Crystal & Symmetry & Functional & Result \\
\hline
InFeF₆ & P1̄, triclinic & r2SCAN meta-GGA & conventional cell volume 109.0 Å³; number of atoms in the cell 8; volume per atom 13.63 Å³ \\
Zr₄GeSi₃ & Pm, monoclinic & r2SCAN meta-GGA & volume of the unit cell 143.4 Å³; number of atoms in the cell 8; volume per atom 17.93 Å³ \\
Al₂Ti₂O₇ & C2/c, monoclinic & r2SCAN meta-GGA & cell volume V 519.1 Å³; number of formula units Z 4 \\
Cd₂Hg₂SeS₃ & C2, monoclinic & r2SCAN meta-GGA & cell volume V 424.5 Å³; number of formula units Z 2 \\